Simulation summary

compound	space group	functional	result
InZn5Ba12	Immm, #71	DFT-r2SCAN	energy above hull 41 meV/atom; cohesive energy 2.06 eV/atom; states at Fermi level 0.92 per eV per atom; unenhanced Sommerfeld coefficient 38.9 mJ/(mol K²); density 4.36 g/cm³
Zn7MgCa2	P-4m2, #115	DFT-r2SCAN	energy above hull 53 meV/atom; cohesive energy 1.84 eV/atom; states at Fermi level 0.45 per eV per atom; unenhanced Sommerfeld coefficient 10.7 mJ/(mol K²); density 4.83 g/cm³
NiGeAsO6	P-31c	r²SCAN+U	energy above hull 121 meV/atom; states at Fermi level 0.30 per eV per atom; unenhanced Sommerfeld coefficient 6.39 mJ/(mol K²); density 5.76 g/cm³
Ga4ZrHf2	I4/mmm, #139	DFT-r2SCAN	energy above hull 108 meV/atom; cohesive energy 4.77 eV/atom; states at Fermi level 0.49 per eV per atom; unenhanced Sommerfeld coefficient 8.05 mJ/(mol K²); density 9.42 g/cm³; formation energy with spin-orbit coupling -0.513 eV/atom
PuPa2LiS4	P2/m, #10	DFT-r2SCAN	energy above hull 39 meV/atom; cohesive energy 5.49 eV/atom; states at Fermi level 0.49 per eV per atom; unenhanced Sommerfeld coefficient 9.12 mJ/(mol K²); density 8.32 g/cm³; formation energy with spin-orbit coupling -1.812 eV/atom
Sn2GaY	I4/mmm, #139	DFT-r2SCAN	energy above hull 81 meV/atom; cohesive energy 3.82 eV/atom; states at Fermi level 0.30 per eV per atom; unenhanced Sommerfeld coefficient 2.88 mJ/(mol K²); density 6.96 g/cm³; formation energy with spin-orbit coupling -0.449 eV/atom
Pt2Rh3Mo4	C2/m, #12	DFT-r2SCAN	energy above hull 61 meV/atom; cohesive energy 5.81 eV/atom; states at Fermi level 0.70 per eV per atom; unenhanced Sommerfeld coefficient 14.94 mJ/(mol K²); density 13.56 g/cm³; formation energy with spin-orbit coupling -0.230 eV/atom
CuBaTe2	P4/nmm, #129	r²SCAN+rVV10	energy above hull 12 meV/atom; cohesive energy 3.92 eV/atom; states at Fermi level 0.18 per eV per atom; unenhanced Sommerfeld coefficient 1.72 mJ/(mol K²); density 6.24 g/cm³; formation energy with spin-orbit coupling -1.081 eV/atom
AlPt2O6	Pnnm, #58	DFT-r2SCAN	energy above hull 60 meV/atom; cohesive energy 4.83 eV/atom; states at Fermi level 0.41 per eV per atom; unenhanced Sommerfeld coefficient 8.73 mJ/(mol K²); density 9.11 g/cm³; formation energy with spin-orbit coupling -1.301 eV/atom
AlGa6Ca2	P-3m1, #164	DFT-r2SCAN	energy above hull 45 meV/atom; cohesive energy 3.16 eV/atom; states at Fermi level 0.32 per eV per atom; unenhanced Sommerfeld coefficient 6.84 mJ/(mol K²); density 4.97 g/cm³
Cu2Rb3Br5Cl2	I4/mmm, #139	r²SCAN+rVV10	energy above hull 33 meV/atom; cohesive energy 3.04 eV/atom; states at Fermi level 0.21 per eV per atom; unenhanced Sommerfeld coefficient 6.0 mJ/(mol K²); density 4.19 g/cm³
CuRbAsSe3	P21/m, #11	r²SCAN+rVV10	energy above hull 66 meV/atom; cohesive energy 3.17 eV/atom; states at Fermi level 0.54 per eV per atom; unenhanced Sommerfeld coefficient 7.62 mJ/(mol K²); density 4.92 g/cm³